Calculated properties

Formula	Space group	Theory	Result
W2Mo	Fmmm, orthorhombic	r2SCAN	plasma frequency 7.41 eV; rms Fermi velocity 8.87 ×10⁵ m/s; resistivity times mean free path 8.41 ×10⁻¹⁶ Ω m²; lowest plasma frequency 7.11 eV; highest plasma frequency 7.66 eV; resistivity times mean free path along best axis 7.71 ×10⁻¹⁶ Ω m²
NdRh3Si2	P6/mmm, hexagonal	r2SCAN	plasma frequency 5.05 eV; rms Fermi velocity 8.29 ×10⁵ m/s; resistivity times mean free path 16.6 ×10⁻¹⁶ Ω m²; lowest plasma frequency 2.94 eV; highest plasma frequency 7.70 eV; resistivity times mean free path along best axis 7.75 ×10⁻¹⁶ Ω m²
Sc6Au2ON	Fm-3m, cubic	r2SCAN	plasma frequency 2.26 eV; rms Fermi velocity 1.90 ×10⁵ m/s; resistivity times mean free path 20.7 ×10⁻¹⁶ Ω m²
NbAuGa2	P4/mmm	r2SCAN	plasma frequency 4.87 eV; rms Fermi velocity 7.68 ×10⁵ m/s; resistivity times mean free path 17.3 ×10⁻¹⁶ Ω m²; lowest plasma frequency 4.70 eV; highest plasma frequency 5.19 eV; resistivity times mean free path along best axis 14.8 ×10⁻¹⁶ Ω m²
Ca4Ag2AuIn	R-3m, rhombohedral	r2SCAN	plasma frequency 3.55 eV; rms Fermi velocity 5.44 ×10⁵ m/s; resistivity times mean free path 24.6 ×10⁻¹⁶ Ω m²; lowest plasma frequency 3.44 eV; highest plasma frequency 3.76 eV; resistivity times mean free path along best axis 23.2 ×10⁻¹⁶ Ω m²
MgHf4Se8	C2/m, monoclinic	r2SCAN	plasma frequency 3.13 eV; rms Fermi velocity 5.22 ×10⁵ m/s; resistivity times mean free path 27.0 ×10⁻¹⁶ Ω m²; lowest plasma frequency 0.80 eV; highest plasma frequency 3.83 eV; resistivity times mean free path along best axis 17.9 ×10⁻¹⁶ Ω m²
ZrRhIrSn	I-4m2, tetragonal	r2SCAN	plasma frequency 2.08 eV; rms Fermi velocity 4.19 ×10⁵ m/s; resistivity times mean free path 54.1 ×10⁻¹⁶ Ω m²; lowest plasma frequency 1.48 eV; highest plasma frequency 2.93 eV; resistivity times mean free path along best axis 32.4 ×10⁻¹⁶ Ω m²
K3CaF6	P2_1/c, monoclinic	r2SCAN	plasma frequency 0.38 eV; rms Fermi velocity 0.26 ×10⁵ m/s; resistivity times mean free path 106 ×10⁻¹⁶ Ω m²; lowest plasma frequency 0.14 eV; highest plasma frequency 0.61 eV; resistivity times mean free path along best axis 45.5 ×10⁻¹⁶ Ω m²
MoFeRhPt	I-4m2, tetragonal	r2SCAN	plasma frequency 4.67 eV; rms Fermi velocity 4.73 ×10⁵ m/s; resistivity times mean free path 11.8 ×10⁻¹⁶ Ω m²; lowest plasma frequency 4.67 eV; highest plasma frequency 4.69 eV; resistivity times mean free path along best axis 11.4 ×10⁻¹⁶ Ω m²
YbCu2Mo3O12	P2_1/m, monoclinic	r²SCAN+U	plasma frequency 0.27 eV; rms Fermi velocity 0.34 ×10⁵ m/s; resistivity times mean free path 254 ×10⁻¹⁶ Ω m²; lowest plasma frequency 0.16 eV; highest plasma frequency 0.32 eV; resistivity times mean free path along best axis 194 ×10⁻¹⁶ Ω m²
Ti4Pd3Cu2	C2/m, monoclinic	r2SCAN	plasma frequency 2.62 eV; rms Fermi velocity 2.46 ×10⁵ m/s; resistivity times mean free path 19.4 ×10⁻¹⁶ Ω m²; lowest plasma frequency 2.40 eV; highest plasma frequency 2.80 eV; resistivity times mean free path along best axis 18.8 ×10⁻¹⁶ Ω m²
V4Mn3Rh	P4/mmm	r2SCAN	plasma frequency 4.26 eV; rms Fermi velocity 3.30 ×10⁵ m/s; resistivity times mean free path 11.3 ×10⁻¹⁶ Ω m²; lowest plasma frequency 4.15 eV; highest plasma frequency 4.45 eV; resistivity times mean free path along best axis 10.6 ×10⁻¹⁶ Ω m²
Nb5Pt	Cmmm, orthorhombic	r2SCAN	plasma frequency 4.33 eV; rms Fermi velocity 3.94 ×10⁵ m/s; resistivity times mean free path 12.1 ×10⁻¹⁶ Ω m²; lowest plasma frequency 3.99 eV; highest plasma frequency 4.83 eV; resistivity times mean free path along best axis 9.83 ×10⁻¹⁶ Ω m²
Ti2Rh9Cu	P4/mmm, tetragonal	r2SCAN	plasma frequency 4.91 eV; rms Fermi velocity 4.05 ×10⁵ m/s; resistivity times mean free path 9.38 ×10⁻¹⁶ Ω m²; lowest plasma frequency 4.17 eV; highest plasma frequency 5.24 eV; resistivity times mean free path along best axis 8.42 ×10⁻¹⁶ Ω m²
Pt3Ga4	C2/m	r2SCAN	plasma frequency 4.90 eV; rms Fermi velocity 6.81 ×10⁵ m/s; resistivity times mean free path 15.6 ×10⁻¹⁶ Ω m²; lowest plasma frequency 3.77 eV; highest plasma frequency 5.93 eV; resistivity times mean free path along best axis 11.2 ×10⁻¹⁶ Ω m²
Ti3V	Fm-3m	r2SCAN	plasma frequency 3.91 eV; rms Fermi velocity 3.33 ×10⁵ m/s; resistivity times mean free path 11.5 ×10⁻¹⁶ Ω m²; spin polarisation of current 3 %
Sn3AsTeSe	P2_1/m, monoclinic	r²SCAN+rVV10	plasma frequency 3.06 eV; rms Fermi velocity 5.35 ×10⁵ m/s; resistivity times mean free path 31.2 ×10⁻¹⁶ Ω m²; lowest plasma frequency 2.16 eV; highest plasma frequency 4.11 eV; resistivity times mean free path along best axis 19.2 ×10⁻¹⁶ Ω m²
Mg2Rh4GaGe	P4/mmm, tetragonal	r2SCAN	plasma frequency 4.60 eV; rms Fermi velocity 7.52 ×10⁵ m/s; resistivity times mean free path 20.1 ×10⁻¹⁶ Ω m²; lowest plasma frequency 4.48 eV; highest plasma frequency 4.66 eV; resistivity times mean free path along best axis 19.7 ×10⁻¹⁶ Ω m²
BaCaBi	I4/mmm, tetragonal	r²SCAN+rVV10	plasma frequency 0.60 eV; rms Fermi velocity 2.01 ×10⁵ m/s; resistivity times mean free path 367 ×10⁻¹⁶ Ω m²; lowest plasma frequency 0.31 eV; highest plasma frequency 0.70 eV; resistivity times mean free path along best axis 301 ×10⁻¹⁶ Ω m²
Rb2K2Hg2O	C2/m	r2SCAN	plasma frequency 2.03 eV; rms Fermi velocity 4.55 ×10⁵ m/s; resistivity times mean free path 57.0 ×10⁻¹⁶ Ω m²; lowest plasma frequency 0.84 eV; highest plasma frequency 3.18 eV; resistivity times mean free path along best axis 24.4 ×10⁻¹⁶ Ω m²
MgNi4Al8	I4/mmm	r2SCAN	plasma frequency 4.57 eV; rms Fermi velocity 5.67 ×10⁵ m/s; resistivity times mean free path 14.7 ×10⁻¹⁶ Ω m²; lowest plasma frequency 4.08 eV; highest plasma frequency 4.80 eV; resistivity times mean free path along best axis 13.9 ×10⁻¹⁶ Ω m²
CuAsF6	Fm-3m, cubic	r2SCAN	plasma frequency 0.66 eV; rms Fermi velocity 1.51 ×10⁵ m/s; resistivity times mean free path 245 ×10⁻¹⁶ Ω m²
ScNiRuAl	Pmmm, orthorhombic	r2SCAN	plasma frequency 3.05 eV; rms Fermi velocity 5.07 ×10⁵ m/s; resistivity times mean free path 28.2 ×10⁻¹⁶ Ω m²; lowest plasma frequency 2.85 eV; highest plasma frequency 3.28 eV; resistivity times mean free path along best axis 24.8 ×10⁻¹⁶ Ω m²
Sc4CuGaAl2	R-3m	r2SCAN	plasma frequency 3.17 eV; rms Fermi velocity 3.13 ×10⁵ m/s; resistivity times mean free path 18.1 ×10⁻¹⁶ Ω m²; lowest plasma frequency 3.11 eV; highest plasma frequency 3.29 eV; resistivity times mean free path along best axis 17.0 ×10⁻¹⁶ Ω m²
Y3Rh2Ge4	C2/m	r2SCAN	plasma frequency 2.81 eV; rms Fermi velocity 3.33 ×10⁵ m/s; resistivity times mean free path 23.8 ×10⁻¹⁶ Ω m²; lowest plasma frequency 2.07 eV; highest plasma frequency 3.27 eV; resistivity times mean free path along best axis 19.1 ×10⁻¹⁶ Ω m²
V2Co3Ni3	Pmmm, orthorhombic	r2SCAN	plasma frequency 3.23 eV; rms Fermi velocity 2.73 ×10⁵ m/s; resistivity times mean free path 15.3 ×10⁻¹⁶ Ω m²; lowest plasma frequency 2.85 eV; highest plasma frequency 3.54 eV; resistivity times mean free path along best axis 12.2 ×10⁻¹⁶ Ω m²
Sr2AuGe3	Fmmm, orthorhombic	r2SCAN	plasma frequency 1.93 eV; rms Fermi velocity 5.34 ×10⁵ m/s; resistivity times mean free path 72.7 ×10⁻¹⁶ Ω m²; lowest plasma frequency 1.40 eV; highest plasma frequency 2.27 eV; resistivity times mean free path along best axis 55.6 ×10⁻¹⁶ Ω m²
Zr7Ru3	P6_3mc, hexagonal	r2SCAN	plasma frequency 1.91 eV; rms Fermi velocity 1.73 ×10⁵ m/s; resistivity times mean free path 25.0 ×10⁻¹⁶ Ω m²; lowest plasma frequency 1.87 eV; highest plasma frequency 1.94 eV; resistivity times mean free path along best axis 24.6 ×10⁻¹⁶ Ω m²
Mn3Ni	Pmmn, orthorhombic	r2SCAN	plasma frequency 2.84 eV; rms Fermi velocity 3.79 ×10⁵ m/s; resistivity times mean free path 23.9 ×10⁻¹⁶ Ω m²; lowest plasma frequency 1.45 eV; highest plasma frequency 4.36 eV; resistivity times mean free path along best axis 10.1 ×10⁻¹⁶ Ω m²
Sc6CP3	P21/c	r2SCAN	plasma frequency 1.90 eV; rms Fermi velocity 2.02 ×10⁵ m/s; resistivity times mean free path 29.3 ×10⁻¹⁶ Ω m²; lowest plasma frequency 1.64 eV; highest plasma frequency 2.11 eV; resistivity times mean free path along best axis 24.1 ×10⁻¹⁶ Ω m²
Fe3Pt	I4/mmm	r2SCAN	plasma frequency 6.19 eV; rms Fermi velocity 6.16 ×10⁵ m/s; resistivity times mean free path 9.64 ×10⁻¹⁶ Ω m²; lowest plasma frequency 6.13 eV; highest plasma frequency 6.22 eV; resistivity times mean free path along best axis 9.54 ×10⁻¹⁶ Ω m²
Hf3NbPd2	P4/mmm, tetragonal	r2SCAN	plasma frequency 4.62 eV; rms Fermi velocity 3.86 ×10⁵ m/s; resistivity times mean free path 9.57 ×10⁻¹⁶ Ω m²; lowest plasma frequency 3.77 eV; highest plasma frequency 4.99 eV; resistivity times mean free path along best axis 8.25 ×10⁻¹⁶ Ω m²